At the hybrid DFT (HSE06) level, Sb replacing Sn (Sb$_{\mathrm{Sn}}$) in orthorhombic Ag$_{2}$SnSe$_{2}$S [Cmc2$_{1}$] (remark: further charges may be stable) shows an ε(-1/+1) − E$_{v}$ of 0.35 eV and an E$_{c}$ − ε(-1/+1) of 0.46 eV.
According to DFT (r2SCAN), tetragonal Er$_{2}$Os$_{3}$Ga$_{10}$ [P4/mbm] has a cell volume per atom of 16.4 Å³ per atom.
At the DFT (r2SCAN) level, CuMg2GaS4 [I-42m] shows an E$_{f}$ of -1.16 eV per atom.
According to DFT (r2SCAN), tetragonal Zr$_{2}$Ag$_{3}$ [P4/nmm] has a calculated E$_{gap}$ of 0.00 eV.
At the r²SCAN+U level, orthorhombic BaMn$_{2}$O$_{3}$ [Immm] (at T = 600 K) shows a heat-carrier mean free path (median) of 8.5 nm, a median speed of heat-carrying phonons of 2.8 km s⁻¹ and a median relaxation time τ of the heat carriers of 3.1 ps.
At the DFT (r2SCAN) level, the Hf-vacancy pair (Hf$_{\mathrm{Zr}}$–V$_{\mathrm{Zr}}$) in monoclinic ZrO$_{2}$ (remark: the host may rearrange around Hf_Zr–v_Zr(-1); Hf_Zr–v_Zr can rearrange into a lower defect) shows a metastable ε(-2/-1) − E$_{v}$ of 1.36 eV.
At the r²SCAN+U level, TbCu3Fe4O12 [Im-3] shows a n(O 2p) per atom summed over filled states of 5.0 and an O 2p-band center vs. VBM (occupied states) of -3.02 eV.
According to DFT (r2SCAN), Ca and Sn on each other's sites in CaSn2O5 [P-1] (charge: 0) has a formation energy of a close antisite pair of 1.04 eV.
According to DFT (r2SCAN), orthorhombic HfNbB$_{3}$ [Cmcm] has a Re ε$_{r}$ at 633 nm wavelength of 4.2 and an imaginary part of the dielectric function at 633 nm of 21.
According to r²SCAN+rVV10, the Fm$\bar{3}$m ZrN(100)/I23 Bi$_{12}$GeO$_{20}$(100) interface (remark: this method failed a lab check: work of separation) has a W$_{sep}$ of 2.22 J m-2.
At the vdW-DF3-opt2 level, monoclinic AlBr$_{3}$ [P2$_{1}$/c] shows an E$_{f}$ of -1.08 eV per atom. Experimentally, it has a formation enthalpy of -527.2 kJ/mol (monoclinic, 298 K).
According to DFT (r2SCAN), NaAuO2 [Cmcm] has a mean vibrational wavenumber of the Na sublattice of 173 cm^-1, a mean vibrational wavenumber of the Au sublattice of 148 cm^-1 and a mean vibrational wavenumber of the O sublattice of 435 cm^-1.
According to DFT (r2SCAN), tetragonal Ca$_{2}$YPt$_{7}$P$_{3}$ [I$\bar{4}$m2] has a modulus of rigidity of 53.3 GPa, a Young's modulus of elasticity of 144 GPa, a ν of 0.35, a mass per unit volume of 11.9 g cm⁻³, a bulk modulus of 155 GPa and a universal anisotropy index A^U of 0.03.
At the r²SCAN and r²SCAN+rVV10 level, monoclinic In$_{2}$Te$_{2}$S [C2/m] (remark: has imaginary modes) shows a high-frequency dielectric constant of 6.62, a refractive index (RI) of 2.57, an optical birefringence of 0.285, a sub-gap reflectivity R of 0.194, an electronic polarizability of 27.0 Å³ per formula unit and a highest LO frequency of the IR-active modes of 365 cm^-1.
According to DFT (r2SCAN), monoclinic Sr$_{2}$UO$_{5}$ [P2$_{1}$/c] has a DOS effective mass m$_{d}$* of the conduction band of 25 mₑ, an effective density of states for electrons at T = 300 K of 3.1e+21 per cm³, an energy separation to the next conduction band of 0.00 eV, an effective hole mass of 6.8 mₑ, a hole DOS mass m$_{dh}$ of 11 mₑ and a valence band effective density of states N$_{v}$ at 300 K of 9.6e+20 per cm³.
According to hybrid DFT (HSE06), orthorhombic Sc$_{5}$Ru$_{6}$Sb [Immm] has a calculated E$_{gap}$ of 0.00 eV.
According to DFT (r2SCAN), hexagonal Sr(OH)Cl [P6$_{3}$mc] has an averaged Sr self-IFC of 110 N/m, an averaged O self-IFC of 340 N/m, an averaged H self-IFC of 280 N/m and an averaged Cl self-IFC of 45 N/m.
According to HSE06+D3(BJ), ZrTi4Se10 [P-3m1] (at 4 GPa) has a D(E) averaged from about 0.4 eV below to about 0.4 eV above E$_{F}$ of 0.188 states/eV per atom.
According to HSE06 + SOC, holes in Ag2InBSe4 [I-4] has a Seebeck coefficient at 300 K and a carrier concentration of 1e+18 cm⁻³ of 614 uV/K, a Seebeck coefficient at 300 K and a carrier concentration of 1e+19 cm⁻³ of 418 uV/K, a Seebeck coefficient at 300 K and a carrier concentration of 1e+20 cm⁻³ of 236 uV/K and a Seebeck coefficient at 300 K and a carrier concentration of 1e+21 cm⁻³ of 92 uV/K.
At the DFT (r2SCAN) level, B2 NiMn [Pm-3m] shows an E$_{f}$ of -0.31 eV per atom.
According to MS1, tetragonal LaOs$_{2}$GaCuC [P4mm] (remark: doubtful: it includes the strain energy of another functional's geometry) has a LaOs$_{2}$Ga$_{2}$C–LaOs$_{2}$Cu$_{2}$C mixing energy (P4/mmm endmembers as reference) of -79.67 meV/atom.
At the DFT (PBEsol) level, trigonal BaMg$_{2}$AsSb [P3m1] shows a calculated minimum direct band gap of 0.964 eV.
At the r²SCAN + SOC level, p-type conduction in orthorhombic CaAl$_{2}$Se$_{4}$ [Cccm] shows a peak relaxation-time-normalized power factor at 300 K of 16 ×10¹⁰ W/(m K² s), a peak relaxation-time-normalized power factor at 600 K of 34 ×10¹⁰ W/(m K² s) and a peak relaxation-time-normalized power factor at 900 K of 47 ×10¹⁰ W/(m K² s).
At the hybrid DFT (HSE06) level, AsS2 [P-1] shows a calculated minimum direct energy gap of 2.47 eV and a calculated band gap with SOC of 2.31 eV.